Within r2SCAN, Y2PdSi2 in C2/m is found to have a bulk modulus B0 of 105 GPa.

Within BLYP, the VSn(001) surface in I4/mmm (thickness t = 7.4 Å) is found to have a workfunction of 3.93 eV.

Sc2Nb2C3 in C2/m was studied in r2SCAN, where its elastic tensor component C44 equals 137 GPa, its elastic tensor component C55 equals 125 GPa, its elastic tensor component C66 equals 117 GPa, its elastic tensor component C15 equals 54.6 GPa, its elastic tensor component C25 equals 2.3 GPa and its elastic tensor component C35 equals 44.8 GPa.

Within r2SCAN + SOC, holes in BaAs2P in C2/m (remark: The undoped crystal's own electrons and holes change the coefficient by 10 μV/K or more up to 10¹⁸ per cm³ at 600 K and up to 10¹⁹ at 900 K, and the second set's often at heavier doping and lower temperature too. Those values, of which some even have their sign reversed, hang on the gap, and on giving electrons and holes the same relaxation time. r2SCAN usually makes a gap too narrow. HSE06 gives these bands a gap of 0.91 eV) is found to have a S at carrier concentration 1e+18 cm⁻³ and T = 600 K of 542 μV/K, a S at carrier concentration 1e+19 cm⁻³ and T = 600 K of 385 μV/K, a S at carrier concentration 1e+20 cm⁻³ and T = 600 K of 200 μV/K and a S at carrier concentration 1e+21 cm⁻³ and T = 600 K of 85 μV/K.

Within HSE06, SrGaB2S5O in P1 is found to have an electronic density of states near the Fermi level (within about 0.4 eV) of 0.146 states/eV per atom.

SrV2TeO8 in C2/m was studied in r2SCAN, where its E above hull equals 60 meV per atom, its cohesive energy per atom equals 5.34 eV per atom, its volumetric mass density equals 3.94 g/cm^3 and its formation energy with SOC equals -2.322 eV per atom.

Within r2SCAN with HSE06 band edges, a Cl dopant on an O site (ClO) in scheelite-type ZrGeO4 (optimal growth conditions for forming the defect) is found to have a ΔEf(q = -1) with the Fermi energy at the VBM of 8.96 eV.

Within r2SCAN+rVV10, BaCdSnTe4 in Ama2 is found to have a theoretical minimum vertical gap between the valence and conduction bands of 1.14 eV.

Within r2SCAN with HSE06 band edges, a Se dopant on an As site (SeAs) in Ca5Ga2As6 in Pbam (4h position, fractional coordinates 0.16, 0.1, 0.5, optimal growth conditions for forming this defect) is found to have an energy of defect formation with the Fermi level at the gap centre of 0.94 eV.

C20H16Cd2N10O16 in P-1 was studied in r2SCAN+rVV10, where its E above hull equals 388 meV per atom, its cohesive energy per atom equals 4.85 eV per atom and its volumetric mass density equals 2.34 g/cm^3.

Within HSE06, Zr on Sc's site in YSc3O6 in P21/m (site 2e at 0.68 0.25 0.01) is found to have a (+1/0) donor level above the valence band of 4.23 eV and a (+1/0) donor level below the conduction band of 0.04 eV.

a Fm-3m Rh (100)/Fm-3m MgO (100) junction was studied in r2SCAN+rVV10, where its minimum distance across the interface d_min equals 2.26 Å and its interfacial dipole energy equals 1.85 eV.